{"formula": "Al6NiCo", "sg": "P-6m2, hexagonal", "xc": "MACE-MPA-0 (machine-learned potential)", "lowest zone-centre optic mode frequency (negative when imaginary) [1/cm]": 103.1}
{"formula": "brannerite-type magnesium metavanadate", "case": "H in an interstitial position, in the growth that favours it most", "xc": "r²SCAN with HSE06 band edges", "defect formation energy at the valence band maximum (q = +1) [eV]": -2.22, "defect formation energy at the valence band maximum (q = 0) [eV]": 0.47}